{"formula": "Cu3TaTe2Se2", "sg": "Cmm2", "xc": "HSE06+D3", "cell volume (Z = 2) [Å³]": 367.5}
{"formula": "CaGeO₃ (calcium metagermanate)", "sg": "No. 63", "xc": "HSE06", "cell volume V (Z = 4) [Å³]": 289.0}
{"formula": "spinel cobaltosic oxide", "xc": "PBEsol", "remark": "not the ground state", "unit cell volume (Z = 8) [Å³]": 508.6}
{"formula": "RbLi2As", "sg": "Pmmn", "xc": "r2SCAN", "volume of the conventional unit cell [Å³]": 200.6, "number of atoms in the cell": 8}
{"formula": "Ta₃Te₂Se₄", "sg": "No. 8", "xc": "rVV10", "cell volume V (Z = 2) [Å³]": 444.3}
{"formula": "Mg₃In₂Ga", "sg": "No. 65", "xc": "PBEsol", "unit cell volume (Z = 4) [Å³]": 509.3}
{"formula": "GdVO₃", "sg": "No. 2", "xc": "r²SCAN+U", "unit cell volume [Å³]": 125.5, "number of formula units Z": 2}
{"formula": "CoRhAl₂", "sg": "No. 44", "xc": "PBE", "cell volume (24 atoms) [Å³]": 302.8}
{"formula": "Na₃AuO", "sg": "No. 221", "xc": "PBEsol", "unit cell volume (Z = 1) [Å³]": 94.09}
{"formula": "CsLa2CuSe6", "sg": "C2/m", "xc": "r²SCAN+rVV10", "volume of the unit cell (40 atoms) [Å³]": 1178}
{"formula": "YGa5N6", "sg": "P-3m1", "xc": "PET-OMAD-S (machine-learned potential)", "unit cell volume [Å³]": 122.8, "number of atoms in the cell": 12}
{"formula": "LuTi₂Al₂Ga₂", "sg": "No. 44", "xc": "OFR2", "volume of the conventional unit cell [Å³]": 240.1, "number of formula units Z": 2}